When CaZn (Cmcm) is measured, the density is 3.23 g/cm³ (CrB type, X-ray density, X-ray diffraction). PBE gives CaZn in Cmcm a mass per unit volume of 3.29 g/cm3, a decomposition energy (negative if stable) of -5 meV atom⁻¹, an atomization energy per atom of 1.76 eV per atom and a DOS at the Fermi level of 0.84 per eV per atom.
Experiment gives Ta2C (P-3m1) a resistivity of 49 μΩ cm (293 K). r2SCAN gives anti-CdI2-type Ta₂C a ρ(300 K) of 14.0 μΩ cm.